First-principles data

| Compound | Space group | System | Theory | Isomer shift against α-iron (Fe) [mm/s] | Quadrupole splitting (Fe) [mm/s] | Field gradient Vzz (Fe) [×10²¹ V/m²] | Field gradient's asymmetry (Fe) |
|---|---|---|---|---|---|---|---|
| Na3FeH7 | P42/mnm | 57Fe Mössbauer spectrum | r²SCAN | -0.10 | -1.17 | -6.97 | 0.23 |